First-principles data

## CrAlF6 (P4/mmm), spins parallel
PBEsol+U results
maximum local spin moment: 2.916 Bohr magnetons

## Sn2ZnCoO6 (R3, #146)
r2SCAN meta-GGA results
maximum local spin moment: 2.633 Bohr magnetons

## IrRbPoO6 (P312, #149)
r2SCAN meta-GGA results
maximum local spin moment: 0.994 Bohr magnetons

## Ga2FeS4 (P-42m, #111), in the FeGa2Se4 lattice
SCAN+rVV10 results
maximum local spin moment: 3.455 Bohr magnetons

## CrCsTe2 (R3m, #160), biaxially strained by +1% in the (0001) plane
DFT-LDA results
maximum local spin moment: 3.032 Bohr magnetons

## MnCsBr3 (Pm-3m, #221)
PBEsol+U results
maximum local spin moment: 4.612 Bohr magnetons
measured: MnCsBr3 (CsNiCl3 type, P63/mmc): ordered moment = 3.5 μB (for Mn, 4.5 K)

## Li2PbMnCl6 (P-1), spins 120° spiral
DFT-LDA results
maximum local spin moment: 4.326 Bohr magnetons
energy relative to the ferromagnetically initialized state: -6.709 meV per Mn atom

## MnC2N2SeS (Cm, #8)
PBEsol+SOC results
remark: not the ground state
maximum local spin moment: 4.298 Bohr magnetons
maximum absolute m_orb over all atomic sites: 0.001 Bohr magnetons

## Hf2TiVTe8 (C2/m)
HSE06+D3(BJ) results
maximum local spin moment: 1.920 Bohr magnetons